First-principles data

Task: estimate the PBEsol result for CaIn2P2 (R-3m, #166).
Answer: entropy at 298.15 K 165.75 J/(mol K)

Q: What does r²SCAN+U give for CaCu3V4O12 (R-3)?
A: The ΔE_hull is 14 meV atom⁻¹, the total density of states (TDOS) at EF is 0.06 per eV per atom, the band-structure Sommerfeld coefficient γ_band is 2.6 mJ/(mol K²) and the calculated density is 5.37 g cm⁻³.

Task: estimate the r2SCAN result for Mg4Pd3As (R-3m, #166).
Answer: ΔE_hull 112 meV atom⁻¹, atomisation energy per atom 3.37 eV per atom, total density of states (TDOS) at EF 0.33 per eV per atom, band-structure Sommerfeld coefficient γ_band 6.16 mJ/(mol K²) and calculated density 6.16 g cm⁻³

Task: estimate the r²SCAN+rVV10 result for Ge(BF4)2 (C2, #5).
Answer: vibrational entropy S_vib at T = 50 K 30 J/(mol K), vibrational entropy S_vib at T = 100 K 82 J/(mol K), vibrational entropy S_vib at T = 200 K 172 J/(mol K), vibrational entropy S_vib at T = 298 K 241 J/(mol K), vibrational entropy S_vib at T = 600 K 394 J/(mol K) and vibrational entropy S_vib at T = 1000 K 524 J/(mol K)

Task: estimate the PBEsol+DMFT result for RhAg6 (I4/mmm, #139).
Answer: γ 16.086 mJ/(mol K²)

Q: What does r2SCAN give for Sr2Hf7O16 (R-3, #148)?
A: The vibrational entropy S_vib at T = 50 K is 32 J/(mol K), the vibrational entropy S_vib at T = 100 K is 127 J/(mol K), the vibrational entropy S_vib at T = 200 K is 332 J/(mol K), the vibrational entropy S_vib at T = 298 K is 508 J/(mol K), the vibrational entropy S_vib at T = 600 K is 885 J/(mol K) and the vibrational entropy S_vib at T = 1000 K is 1188 J/(mol K).

Task: estimate the r2SCAN result for Ca3ZnIn (Cmcm, #63).
Answer: ΔE_hull 54 meV atom⁻¹, atomisation energy per atom 2.37 eV per atom, total density of states (TDOS) at EF 0.58 per eV per atom, band-structure Sommerfeld coefficient γ_band 6.80 mJ/(mol K²) and calculated density 3.35 g cm⁻³

Task: estimate the PBEsol+DMFT result for Sc3Ti2N4 (R-3m, #166).
Answer: γ 8.919 mJ/(mol K²)